BEEF-vdW predicts that trigonal Cd2S3Sn [P-3m1, no. 164] has a volume of the conventional unit cell of 136.4 Å³ and a number of formula units Z of 1.

DFT-r2SCAN predicts that orthorhombic Al6Fe6Mg [Immm, no. 71] has a volume of the unit cell of 359.6 Å³, a number of atoms in the cell of 26 and a volume per atom of 13.83 Å³.

DFT-r2SCAN predicts that rhombohedral Hg4Se2SnTe3 [R-3m, no. 166] has a cell volume V (hexagonal axes) of 813.1 Å³ and a number of atoms in the cell of 30.

DFT-r2SCAN predicts that monoclinic O8Ru4Ti [C2/m, no. 12] has a cell volume V (Z = 2) of 299.8 Å³.

DFT-HSE06 predicts that theta-tantalum mononitride [P-6m2, no. 187] has a cell volume of 21.34 Å³, a number of formula units Z of 1 and a volume per atom of 10.67 Å³.

PET-OMat-S (machine-learned potential) predicts that orthorhombic GeRu5 [Cmmm, no. 65] has a cell volume (Z = 2) of 168.7 Å³.

DFT-r2SCAN predicts that ScAlTa2O8 [P2/m] has a unit-cell volume of 133.4 Å³ and a number of atoms in the cell of 12.

DFT-PBE predicts that orthorhombic H4MgSr [Cmc21, no. 36] has a volume of the conventional unit cell of 301.5 Å³ and a number of atoms in the cell of 24.

r2SCAN+rVV10 predicts that trigonal AlGa2N2Sb [P3m1, no. 156] has a cell volume of 97.01 Å³ and a number of atoms in the cell of 6.

DFT-r2SCAN gives In3GaP2As2 [Cm] a volume of the unit cell (16 atoms) of 410.0 Å³.

BEEF-vdW gives orthorhombic Rh2Si [Pnma, no. 62] a volume of the unit cell of 162.7 Å³ and a number of atoms in the cell of 12.

DFT-PBEsol predicts that monoclinic ordered Si0.5Ge0.5 [Cm, no. 8] has a cell volume of 255.6 Å³, a number of atoms in the cell of 12 and a volume per atom of 21.30 Å³.

DFT-r2SCAN predicts that Ba2RhPt3Ga4 [P-4m2] has a unit cell volume of 206.9 Å³ and a number of formula units Z of 1.

r2SCAN+rVV10 predicts that rhombohedral BaK4Sb2 [R-3m, no. 166] has a cell volume V (hexagonal axes, 21 atoms) of 841.3 Å³ and a volume per atom of 40.06 Å³.

GFN1-xTB (tight binding) gives cubic tungsten trisulphide [Pm-3m, no. 221] a unit cell volume of 101.8 Å³, a number of formula units Z of 1 and a volume per atom of 25.45 Å³.

DFT-r2SCAN predicts that hexagonal AgC2GaV4 [P-6m2, no. 187] has a volume of the unit cell of 97.12 Å³ and a number of formula units Z of 1.

DFT-PBEsol gives rhombohedral ordered Sc0.75Al0.25N [R-3m, no. 166] a unit cell volume (hexagonal axes, 24 atoms) of 251.4 Å³.

r2SCAN+D4 predicts that 1T-platinum(IV) sulfide has a volume of the conventional unit cell of 56.79 Å³ and a number of atoms in the cell of 3.

DFT-r2SCAN predicts that rhombohedral Ag2AlAuY4 [R-3m, no. 166] has a unit cell volume (hexagonal axes, 24 atoms) of 567.1 Å³.

SevenNet-0 (machine-learned potential) predicts that trigonal CHf2N2Ti [P-3m1, no. 164] has a conventional cell volume of 67.90 Å³, a number of atoms in the cell of 6 and a volume per atom of 11.32 Å³.

DFT-r2SCAN predicts that monoclinic AgAlCuIn2LiMg4S10 [C2, no. 5] has a unit cell volume (Z = 2) of 881.2 Å³ and a volume per atom of 22.03 Å³.

HSE03 gives NiCo2Si2 [P3m1] a unit cell volume (Z = 1) of 57.24 Å³ and a volume per atom of 11.45 Å³.

DFT (LDA) gives tetragonal CsGaInO4Rb [I-4, no. 82] a volume of the conventional unit cell of 286.0 Å³ and a number of formula units Z of 2.

r2SCAN+rVV10 gives Al2Se3 [Cc] a unit cell volume of 495.5 Å³, a number of formula units Z of 4 and a volume per atom of 24.77 Å³.